## dinickel boride (Ni2B) (Fddd)
r²SCAN results
magnetic moment per atom: 0.00 Bohr magnetons per atom

## CaTh2Sc (R-3m)
r²SCAN results
magnetic moment per atom: 0.00 Bohr magnetons per atom